| compound | space group | theory | result |
|---|---|---|---|
| orthorhombic calcium lanthanum silicide CaLaSi2 | Cmcm | HISS | unit cell volume 398.0 Å³; number of formula units Z 4; volume per atom 24.88 Å³ |
| Eu2PBr | R-3m | PBEsol | unit cell volume (hexagonal axes) 321.1 Å³; number of atoms in the cell 12 |
| Ti4Ta3Hg2B12 | P-3m1 | r2SCAN | unit cell volume (21 atoms) 216.9 Å³ |
| tetragonal Bi2TaO4(AsO4) | I-4 | r2SCAN | unit cell volume 313.7 Å³; number of atoms in the cell 24; volume per atom 13.07 Å³ |